Simulation summary

## CuRuTiW [P4mm, tetragonal]
PBEsol results
bulk modulus: 226 GPa

## C14 Be2V
BEEF-vdW results
density: 3.93 g/cm³
states at Fermi level: 0.59 per eV per atom
experiment: density 3.8 g/cm³

## AsCa2O6Sc [R-3, rhombohedral]
G0W0 with spin-orbit coupling results
calculated band gap: 6.44 eV

## BGe3Sc2Zr3 [P6_3/mcm, hexagonal]
r2SCAN results
remark: the magnetic order is undecided
net moment: 0.00 μB per atom